Compound; Method; Remark; Electron injection barrier [eV]; Hole injection barrier [eV]
V2B3 on a CdSe (0001) substrate; r2SCAN with HSE06 band edges; this method failed its lab check; -0.32; 1.73